First-principles data

HfV<sub>2</sub>S<sub>2</sub>Se<sub>4</sub> (P3m1) by r²SCAN+rVV10 => electronic DOS in a window of about ±0.2 eV centered on the Fermi energy 0.395 states/eV per atom, degree of spin polarisation around E<sub>F</sub> 80.61 %, maximum atom-resolved spin moment 1.343 μB
YFe2Ga2C (P4/mmm) by WC => electronic DOS in a window of about ±0.2 eV centered on the Fermi energy 0.606 states/eV per atom